CsNa2PS4 (space group I-42m) was studied in r²SCAN+rVV10, where its formation enthalpy equals -1.1 eV per atom.
Experiment gives Na5P3O10·6H2O (P-1) a density of 2.12 g/cm³. Within r²SCAN+rVV10, triclinic Na₅P₃O₁₀·6H₂O (space group P1̄) is found to have an energy above the ground-state hull of 13 meV per atom, a cohesive energy (E_coh) of 4.26 eV per atom and a mass density of 2.16 g/cm^3.
Holes in Ca2HfO4 (space group Pbam) was studied in HSE06 + SOC, where its thermopower at room temperature for a doping level of 1e+18 cm⁻³ equals 663 μV/K, its thermopower at room temperature for a doping level of 1e+19 cm⁻³ equals 466 μV/K, its thermopower at room temperature for a doping level of 1e+20 cm⁻³ equals 275 μV/K and its thermopower at room temperature for a doping level of 1e+21 cm⁻³ equals 109 μV/K.
Within r²SCAN+rVV10, monoclinic C₉H₁₃ClO₄ (space group P2₁) is found to have a me* of 5.40 m₀.
tetragonal HoOCl (space group P4/nmm) (at T = 300 K) was studied in r²SCAN, where its median vg (heat carriers, lowest-κ direction) equals 1.4 km/s and its median lifetime of heat-carrying phonons along the direction of lowest thermal conductivity equals 3.4 ps.
Within r²SCAN + SOC, positive charge carriers (holes) in tetragonal BaAl₂Te₄ (space group P4/nbm) is found to have a thermopower at 600 K for a doping level of 1e+18 cm⁻³ of 635 μV/K, a thermopower at 600 K for a doping level of 1e+19 cm⁻³ of 437 μV/K, a thermopower at 600 K for a doping level of 1e+20 cm⁻³ of 246 μV/K and a thermopower at 600 K for a doping level of 1e+21 cm⁻³ of 77 μV/K.
Within r²SCAN, a configurationally random alloy of (Ti₀.₂₃₈Mg₀.₇₆₂)₂Rh (space group I4/mmm) is found to have an average first-neighbour Ti–Ti interatomic distance of 3.13 Å, an avg. NN spacing (Ti–Mg) of 3.11 Å, an avg. NN spacing (Ti–Rh) of 2.55 Å, an average first-neighbour Mg–Mg interatomic distance of 3.08 Å and an avg. NN spacing (Mg–Rh) of 2.71 Å.
tetragonal ZnAl₂Te₄(100) with an orthorhombic FeB(110) overlayer was studied in r²SCAN+rVV10 with HSE06 band edges (remark: this method failed a lab check: a barrier's change between two metals on one substrate), where its Ec − EF at the interface equals 1.38 eV and its EF − Ev at the interface equals 0.81 eV.